Calculated properties

At the optB88-vdW level, C10H8Br2F2Sb2Pt (space group P-1) ((100) plane strained biaxially by +1%) shows a computed minimum vertical band gap of 0.565 eV.